Computed values

Compound, Theory, Zone-center TO phonon frequency [cm⁻¹], experimental value
cubic GaSb, revPBE+D3, 227, "zone-centre TO phonon = 225 cm⁻¹ (zincblende, 298 K)"